Computed values

Compound	Space group	Method	Calculated band gap Eg [eV]
AgInP2Se6	R3	HSE06 hybrid DFT	1.60
Ta2GeC	P63/mmc	DFT (PBE)	0.00